Compound; Symmetry; Theory; Result
potassium metaborate (KBO2); R32, rhombohedral; HSE06; "volume of the unit cell (hexagonal axes) 578.9 Å³; number of atoms in the cell 36; volume per atom 16.08 Å³"
CaAlO4B; Ccc2, orthorhombic; r²SCAN; volume of the unit cell (56 atoms) 723.5 Å³
green phase CuDy2BaO5; -; PBE; "volume of the unit cell 504.4 Å³; number of formula units Z 4"
Co6MgGe6; P6/mmm, hexagonal; r²SCAN; "volume of the unit cell 166.1 Å³; number of formula units Z 1"
L12 zirconium trialuminide; -; r2SCAN+rVV10; "volume of the unit cell 67.75 Å³; number of atoms in the cell 4"
NiNbSi; P4/nmm, tetragonal; PBEsol; "volume of the unit cell 79.90 Å³; number of formula units Z 2; volume per atom 13.32 Å³"
Pd15ThY4; P4/mmm, tetragonal; r²SCAN; volume of the unit cell (Z = 1) 348.0 Å³
AuTa2; I4/mcm, tetragonal; MACE-MPA-0 (machine-learned potential); "volume of the unit cell 218.3 Å³; number of formula units Z 4; volume per atom 18.19 Å³"
platinum silicide (PtSi); Pm-3m, cubic; PBE; volume of the unit cell (2 atoms) 29.25 Å³
GaSc3O4; P21/c, monoclinic; r²SCAN; "volume of the unit cell 815.4 Å³; number of atoms in the cell 64"
Ag2BaSiSe4; I-42m, tetragonal; r²SCAN; "volume of the unit cell 420.5 Å³; number of formula units Z 2"
RuLa2Ba; R3m, rhombohedral; HSE06; "volume of the unit cell (hexagonal axes) 474.1 Å³; number of atoms in the cell 12"
CaO3; Aea2; PBEsol; volume of the unit cell (16 atoms) 191.4 Å³
Au4PdY; R3m, rhombohedral; r²SCAN; "volume of the unit cell (hexagonal axes, 18 atoms) 341.1 Å³; volume per atom 18.95 Å³"
BiHgCs2H; P21/m, monoclinic; r2SCAN+rVV10; volume of the unit cell (10 atoms) 385.2 Å³
molybdenum tetrafluoride (MoF4); Fmmm, orthorhombic; r2SCAN+U; "volume of the unit cell 259.6 Å³; number of atoms in the cell 20"